Computed values

Crystal & Symmetry & Method & Absorption of a small sphere in water (400 to 700 nm) [μm²/μm³] & Absorption of a small sphere in water (700 to 1350 nm) [μm²/μm³] \\
\hline
BaPd2Al & Pmmn, orthorhombic & r2SCAN & 27 & 4.2 \\
Ca8PdAu2 & C2/m & r2SCAN & 63 & 6.1 \\
Pd5Si & Cm & r2SCAN & 20 & 4.8 \\
CaLaCu2Si2 & P-3m1, trigonal & r2SCAN & 24 & 6.4 \\
Ti2MoSn & P4/mmm, tetragonal & r2SCAN & 9.3 & 3.5 \\
Ca3Ag8In & R3m, rhombohedral & r2SCAN & 31 & 3.4 \\
Sc2TiNi2 & P4/mbm, tetragonal & r2SCAN & 14 & 5.3 \\
Ag4Au2Ga & Cmmm, orthorhombic & r2SCAN & 24 & 2.5 \\
AsTe & I4/mmm & r2SCAN+rVV10 & 10 & 2.0 \\
BaSrSn4 & P2/m & r2SCAN & 9.6 & 2.6 \\
AgAu5Sn6 & C2/m, monoclinic & r2SCAN & 11 & 1.4 \\
cubic Laves phase YRh2 & - & r2SCAN & 13 & 2.9 \\